| compound | symmetry | method | ΔEf [eV per atom] |
|---|---|---|---|
| HfNbGe | I4/mmm | r2SCAN | -0.69 |